Simulation summary

With r²SCAN, against HSE06's band edges, we obtain for the H interstitial in Ca2SnSe3 [C2/m] a donor energy level below the bottom of the conduction band of 1.48 eV, a defect acceptor level above the valence band edge of 0.89 eV, a depth of the defect's deepest level from the nearer band edge of 0.89 eV and a formation energy of interstitial H⁺ with the Fermi level at the valence band maximum of 1.10 eV.
Calculations on a Se dopant on an As site in Mg6AsPN2 [Imm2] with a hydrogen-like model (on r²SCAN+rVV10's band mass) (remark: a hydrogen-like estimate) yield a donor energy level below the bottom of the conduction band of 0.01 eV and a depth of the defect's deepest level from the nearer band edge of 0.01 eV.
Calculations on a Sb dopant on a Te site in HgCdTe2 [P4_2/m] with r²SCAN+rVV10, against HSE06's band edges yield a donor energy level below the bottom of the conduction band of 1.19 eV, a defect acceptor level above the valence band edge of 0.93 eV, a depth of the defect's deepest level from the nearer band edge of 0.93 eV, an acceptor PL peak energy of 0.71 eV and a classical capture barrier of 0.37 eV.
Calculations on the H interstitial in LiBe2InTe4 [I-42m] with r²SCAN+rVV10, against HSE06's band edges yield a donor energy level below the bottom of the conduction band of 1.23 eV, a defect acceptor level above the valence band edge of 0.84 eV, a depth of the defect's deepest level from the nearer band edge of 0.84 eV and a formation energy of interstitial H⁺ with the Fermi level at the valence band maximum of 1.15 eV.
Calculations on interstitial O in Ca2MgO3 [P-3m1] with r²SCAN, against HSE06's band edges yield a donor energy level below the bottom of the conduction band of 4.89 eV, a defect acceptor level above the valence band edge of 3.48 eV and a depth of the defect's deepest level from the nearer band edge of 2.25 eV.
Calculations on the Li interstitial in AgCu3In4Te8 [P1] with a hydrogen-like model (on r²SCAN+rVV10's band mass) (remark: a hydrogen-like estimate) yield a donor energy level below the bottom of the conduction band of 0.01 eV and a depth of the defect's deepest level from the nearer band edge of 0.01 eV.
With r²SCAN, against HSE06's band edges, we obtain for the F interstitial in AlGeAsO6 [Pmn2_1] a donor energy level below the bottom of the conduction band of 1.49 eV, a depth of the defect's deepest level from the nearer band edge of 1.49 eV and a defect acceptor level above the valence band edge of 1.93 eV.
Calculations on C on N's site in tetragonal CsN3 [I4/mcm] with r²SCAN, against HSE06's band edges yield a donor energy level below the bottom of the conduction band of 4.75 eV, a defect acceptor level above the valence band edge of 2.16 eV, a depth of the defect's deepest level from the nearer band edge of 2.16 eV, a defect PL peak position of 2.56 eV and a classical capture barrier of 2.14 eV.
With r²SCAN, against HSE06's band edges, we obtain for the H interstitial in SrTm2O4 [Cmcm] (remark: 4f levels left out) a donor energy level below the bottom of the conduction band of 0.81 eV, a defect acceptor level above the valence band edge of 4.00 eV, a depth of the defect's deepest level from the nearer band edge of 0.81 eV and a ΔE_form(H_i, q = +1, EF = E_VBM) for a H2 gas reservoir of -2.18 eV.